| Compound | Space group | Functional | F_vib including zero-point energy at 50 K [meV/atom] | F_vib including zero-point energy at 100 K [meV/atom] | F_vib including zero-point energy at 200 K [meV/atom] | F_vib including zero-point energy at 298 K [meV/atom] | F_vib including zero-point energy at 600 K [meV/atom] | F_vib including zero-point energy at 1000 K [meV/atom] |
|---|---|---|---|---|---|---|---|---|
| HfLa₂O₅ | No. 62 | r²SCAN | 55 | 53 | 41 | 21 | -79 | -268 |
| GaInF₄ | No. 15 | r²SCAN | 44 | 40 | 24 | -3 | -123 | -340 |
| Rb₃BP₂ | No. 15 | r2SCAN+rVV10 | 36 | 29 | 2 | -35 | -190 | -452 |
| hexagonal lithium phosphide | - | r²SCAN | 57 | 55 | 47 | 30 | -59 | -235 |
| VGaMg₂O₆ | No. 146 | r²SCAN | 74 | 73 | 67 | 54 | -21 | -175 |
| strontium manganese pyrophosphate | No. 14 | r2SCAN+U | 87 | 86 | 77 | 61 | -19 | -177 |
| La2AgP2O | C2/m | r²SCAN | 35 | 31 | 13 | -16 | -146 | -377 |
| potassium cuprate(III) | No. 63 | r²SCAN | 59 | 57 | 44 | 23 | -78 | -269 |
| AuCuF₅ | No. 15 | r2SCAN+rVV10 | 52 | 48 | 34 | 10 | -99 | -302 |
| Fe₂RbSe₃ | No. 63 | r2SCAN+rVV10 | 26 | 20 | -5 | -40 | -193 | -455 |
| BaN | No. 12 | r2SCAN+rVV10 | 41 | 36 | 15 | -16 | -152 | -390 |
| Ge2SbS3 | P21/m | r2SCAN+rVV10 | 32 | 27 | 6 | -25 | -164 | -407 |